Computed values

Y8ZnAl2 [C2/m], (100) surface, 8.8 Å film by HSE (remark: doubtful: it includes the strain energy of another functional's geometry) → specific surface energy 1.24 J/m2
non-crystalline Si0.74B0.16Mg0.1OxNy (N/(N+O) = 0.56) by r2SCAN+rVV10 (remark: a learned potential made the glass) → density 2.630 g/cm^3, Young's modulus 145.767 GPa, avg. CN of cations 3.902, average distance between bonded atoms 1.716 Å, formation energy E_f -1.778 eV atom⁻¹